When Cs4TiVF10 (C2/m) is calculated with MACE-MPA-0 (machine-learned potential), the unit-cell volume is 701.1 Å³ and the number of atoms in the cell is 32. We ran DFT-r2SCAN on NdGaO3 (neodymium gallate) (Pm-3m) and found that its unit cell volume is 56.69 Å³, its number of atoms in the cell is 5 and its volume per atom is 11.34 Å³. We ran r²SCAN+rVV10 on ScNaS2 (R-3m) and found that its unit cell volume (hexagonal axes) is 238.0 Å³ and its number of formula units Z is 3. When antiperovskite manganese copper nitride (Pm-3m) is calculated with BEEF-vdW (remark: not the ground state), the volume of the conventional unit cell is 60.08 Å³, the number of formula units Z is 1 and the volume per atom is 12.02 Å³.